Calculated properties

At the r2SCAN meta-GGA level, Sc3RuPd2Ga3 [P-62m] shows a bulk modulus B of 125 GPa.